Simulation summary

LaMgNiSn₂ (P4/nmm); DFT (r2SCAN); mean interband ε2 from 800 to 2500 nm: 23